With r2SCAN+rVV10, we obtain for Fm-3m CaF2(110) on P31c Si3N4(10-10) a work of separation of 1.74 J/m², a shortest distance across of 1.62 Å and an interface dipole of -1.29 eV. With r2SCAN meta-GGA, we obtain for CuNa2O2 in Immm, No. 71 a nearest neighbours (Cu–O) of 1.96 Å and a nearest neighbours (Na–O) of 2.30 Å. Calculations on CdAg2GeSeTe3 in Ama2, No. 40 with HSE06 hybrid DFT yield a calculated band gap of 0.47 eV. Calculations on MnSrBaS3 in Pnma, No. 62 with r2SCAN+rVV10 yield a largest spin moment within a sphere of 4.08 μB and a best other order less best altermagnet of -51 meV per magnetic atom. With r2SCAN meta-GGA, we obtain for GaPt2Mg6 in Immm, No. 71 a calculated band gap of 0.00 eV. Calculations on InNiCoHf in I-4m2, No. 119 with BEEF-vdW yield a net magnetic moment of 0.26 μB per atom. Calculations on a two-dimensional (2D) nanosheet of InSb3S2Te4 in P1, No. 1 (2-layer slab) with rVV10 yield a cleavage energy of 0.40 J/m². Calculations on alpha-bismuth triborate in C2, No. 5 with r2SCAN meta-GGA yield a static dielectric constant of 8.6. When it is measured, the static permittivity is 12 (α, single crystal, 298 K, component eps11, constant stress).